amorphous La–Si–O (18.2 at.% La, 18.2 at.% Si and 63.6 at.% O), Si(O), mean across sites, Fermi energy at the valence band edge, μ_Si from the element and the other chemical potential from the O2 molecule; DFT (r2SCAN) (remark: the same calculation in HSE06 failed its lab check; a learned potential made the glass); formation energy in charge state +2 1.32 eV; formation energy in charge state +1 4.51 eV; formation energy in charge state 0 7.31 eV; formation energy in charge state -1 11.25 eV; formation energy in charge state -2 14.76 eV
amorphous Zr–O (33.3 at.% Zr and 66.7 at.% O), N(O), averaged over sites, EF = E_VBM, relative to N2 and O2 molecules; DFT (r2SCAN) (remark: the same calculation in HSE06 failed its lab check; a learned potential made the glass); formation energy in charge state +1 3.68 eV; formation energy in charge state 0 5.36 eV; formation energy in charge state -1 6.59 eV